DFT results

Calculations on tetragonal GaGeNb₄ in P4/mcc with DFT (PBEsol) yield a unit-cell volume (12 atoms) of 200.0 Å³.

With HSEsol, we obtain for orthorhombic Ag₂Ga in Cmcm a unit-cell volume (Z = 4) of 197.5 Å³.

With DFT (LDA), we obtain for tetragonal Bi₂CuIn₂ in I4mm a cell volume of 239.1 Å³ and a number of formula units Z of 2.

Calculations on hexagonal thorium oxyfluoride in P6₃/mmc with DFT (r2SCAN) yield a volume of the unit cell of 104.0 Å³, a number of atoms in the cell of 8 and a volume per atom of 13.00 Å³.

Calculations on HfMoGe in Pnma with MACE-MPA-0 (machine-learned potential) yield a unit cell volume (Z = 4) of 204.8 Å³ and a volume per atom of 17.06 Å³.

With DFT (PBE), we obtain for tetragonal FeMnNi₃Pt₃ in P4̄m2 a volume of the unit cell (8 atoms) of 106.1 Å³.

Calculations on tetragonal SnZn₃ in I4/mmm with PET-OMat-S (machine-learned potential) yield a cell volume V of 150.7 Å³ and a number of formula units Z of 2.

With PBE+U, we obtain for tetragonal BiCr₂O₁₀Sr₅ in I4/mmm a cell volume (36 atoms) of 522.7 Å³.